LuCuO2 (space group R-3m) / r²SCAN / vibrational entropy at 50 K: 13.2 J/(mol K) / vibrational entropy at 100 K: 36.0 J/(mol K) / vibrational entropy at 200 K: 74.4 J/(mol K) / vibrational entropy at 298 K: 104.0 J/(mol K) / vibrational entropy at 600 K: 166.0 J/(mol K) / vibrational entropy at 1000 K: 215.2 J/(mol K)
spinel CdDy2S4 / r2SCAN+rVV10 / vibrational entropy at 50 K: 31.5 J/(mol K) / vibrational entropy at 100 K: 84.0 J/(mol K) / vibrational entropy at 200 K: 172.9 J/(mol K) / vibrational entropy at 298 K: 235.2 J/(mol K) / vibrational entropy at 600 K: 352.1 J/(mol K) / vibrational entropy at 1000 K: 440.3 J/(mol K)